r²SCAN predicts that cubic Ru₂AlSn (Fm-3m) has a B_0 of 216 GPa.